r2SCAN meta-GGA gives ZnCd3Se4 (space group Amm2) a unit cell volume of 458.5 Å³ and a number of formula units Z of 2. r2SCAN meta-GGA predicts that Pb3P4 (space group P-43m) has a unit cell volume of 193.6 Å³, a number of atoms in the cell of 7 and a volume per atom of 27.66 Å³. r2SCAN meta-GGA gives Ti2SiC MAX phase a unit cell volume of 102.9 Å³, a number of formula units Z of 2 and a volume per atom of 12.86 Å³. vdW-DF-C09 predicts that Sr4La2AlInO2 (space group I4/mmm) has a unit cell volume of 523.2 Å³ and a number of atoms in the cell of 20. r2SCAN+rVV10 predicts that BiHgO2I (space group Pnma) has a unit cell volume (Z = 4) of 472.4 Å³. revTPSS gives YScVAsO8 (space group I-4m2) a unit cell volume of 304.8 Å³, a number of formula units Z of 2 and a volume per atom of 12.70 Å³. GGA-PBEsol predicts that CdZnSn4O10 (space group Amm2) has a unit cell volume (32 atoms) of 437.1 Å³. r2SCAN meta-GGA predicts that BaLa5In6 (space group P2/m) has a unit cell volume of 380.9 Å³ and a number of formula units Z of 1. DFT-LDA gives CsRbNa2Se2 (space group P4mm) a unit cell volume of 178.8 Å³, a number of formula units Z of 1 and a volume per atom of 29.79 Å³. SG4 predicts that Nb3CoAl3Ge2 (space group P-62m) has a unit cell volume of 134.4 Å³, a number of atoms in the cell of 9 and a volume per atom of 14.94 Å³. HISS predicts that V6CSb (space group R-3) has a unit cell volume (hexagonal axes, 24 atoms) of 306.7 Å³. r2SCAN+rVV10 gives α-germanium(II) telluride a unit cell volume (hexagonal axes) of 163.0 Å³ and a number of formula units Z of 3. MACE-MPA-0 (machine-learned potential) gives Sr2Pb4Sb3As (space group Cm) a unit cell volume of 713.4 Å³ and a number of formula units Z of 2. DFT-LDA predicts that NbMnGe (space group P-62m) has a unit cell volume of 123.5 Å³ and a number of formula units Z of 3. r2SCAN meta-GGA gives IrRhCu6 (space group P-6m2) a unit cell volume of 97.51 Å³, a number of formula units Z of 1 and a volume per atom of 12.19 Å³. r2SCAN+rVV10 gives SrLa2Se4 (space group I-42d) a unit cell volume of 758.0 Å³, a number of formula units Z of 4 and a volume per atom of 27.07 Å³.